Simulation summary

HSE06 run on FeRh₂Ir₈ in C2/m, monoclinic finished: calculated Eg = 0.00 eV
HSE06 run on CaPdAlSi₂ in I4̄m2, tetragonal, biaxially strained by +3.6% in the (100) plane finished: calculated Eg = 0.00 eV
r2SCAN run on Sr₂Ca₃O₅ in R3̄m, rhombohedral finished: calculated Eg = 3.89 eV
r2SCAN run on IrPt₄Al₅ in P4/m, tetragonal finished: calculated Eg = 0.00 eV
HSE06 run on YAgCdF₆ in P4₂nm, tetragonal finished: calculated Eg = 4.14 eV
r2SCAN run on ZnInGa in C2/m, monoclinic, (001) facet, slab thickness = 11.9 Å finished: calculated Eg = 0.00 eV
HSE06 run on Mn₂AlCr₃S₈ in R3̄m, rhombohedral finished: calculated Eg = 2.32 eV
SCAN run on NbMo₂CrN₄ in P3m1, trigonal finished: calculated Eg = 0.00 eV
DD-r²SCANH run on CaZnO2 in R-3m finished: calculated Eg = 4.95 eV
r2SCAN run on CrRhSn₂ in P4̄n2, tetragonal finished: calculated Eg = 0.00 eV
HSE06 run on Cs₂Rb₂ZnAs₂ in R3̄m, rhombohedral finished: calculated Eg = 1.26 eV
r²SCAN+U+rVV10 run on TlMn₃I₈ in R3̄m, rhombohedral finished: calculated Eg = 0.00 eV
r2SCAN run on UCoAs₂ in P4/nmm, tetragonal finished: calculated Eg = 0.00 eV
r²SCAN+rVV10 run on Ba₄U₃S₁₀ in I4/mmm, tetragonal finished: calculated Eg = 0.00 eV
HISS run on MoN in P63/mmc, +2.4% biaxial strain in the (11-20) plane finished: calculated Eg = 0.00 eV; vs measured: unstrained MoN (hexagonal, ordered, P63mc): band gap = 0 eV (a metal, no gap)
HSE06 run on CaYSe₂ in P4/mmm, tetragonal finished: calculated Eg = 0.00 eV
PBEsol run on FeCo₃B₄ in Pm, monoclinic, ε_[010] = -1.5%, uniaxial finished: calculated Eg = 0.00 eV
HSE06 run on barium chromate in I4₁/a, tetragonal, ε_[100] = -1%, uniaxial finished: calculated Eg = 3.89 eV; vs measured: unstrained BaCrO4 (Pnma): band gap = 2.63 eV
HSE06+D3(BJ) run on NbSnS₂Se₂ in R3m, rhombohedral, at a pressure of 3 GPa finished: calculated Eg = 0.00 eV
BLYP+U run on CdZn₄S₂Se₃ in Imm2, orthorhombic, biaxially strained by -1% in the (100) plane finished: calculated Eg = 1.44 eV
HSE06 run on Na₃Y₂UTe₆ in C2/m, monoclinic finished: calculated Eg = 1.35 eV
HSE06 run on Sc2FeNiC in P4/mmm finished: calculated Eg = 0.00 eV
WC run on Sc₄O in Cmce, orthorhombic finished: calculated Eg = 0.00 eV
HSE06 run on Mn₂TeSe₂ in Immm, orthorhombic finished: calculated Eg = 0.00 eV
r²SCAN+rVV10 run on La₆CoCl₁₀ in P1̄, triclinic finished: calculated Eg = 0.47 eV
BEEF-vdW run on Y₂Au₂ZnHg₂ in P1̄, triclinic, ordered P1̄ structure with 75% unlike-atom pairs finished: calculated Eg = 0.00 eV
HSE06 run on Yb₂RuOsO₆ in C2/m, monoclinic finished: calculated Eg = 0.48 eV
r2SCAN run on InGa₃O₆ in Cm, monoclinic finished: calculated Eg = 2.59 eV; vs measured: (In0.25Ga0.75)2O3 (alloy): band gap = 4.55 eV (PLD film)
DSH run on InGaP₂ in P3m1, trigonal, ε_[11̄00] = -1.5%, uniaxial finished: calculated Eg = 1.52 eV; vs measured: unstrained InGaP2 (phase not stated): band gap = 1.86 eV (lattice-matched to GaAs; varies with ordering)
r²SCAN+U run on CeNp₃O₈ in Cmmm, orthorhombic finished: calculated Eg = 0.94 eV
revPBE run on cotunnite-type strontium hydride in Pnma, orthorhombic finished: calculated Eg = 3.27 eV
GW (G0W0 from r²SCAN) run on C₂₀H₂₄N₄O₁₀ in P1̄, triclinic, at a pressure of 1.5 GPa finished: calculated Eg = 4.17 eV